First-principles data

[r²SCAN+rVV10] GeS [R3m]: conventional cell volume (hexagonal axes) = 123.3 Å³, number of formula units Z = 3
[DFT-HSE06] Hf₂Ti₂AsSb [I4mm]: conventional cell volume = 223.1 Å³, number of formula units Z = 2, volume per atom = 18.59 Å³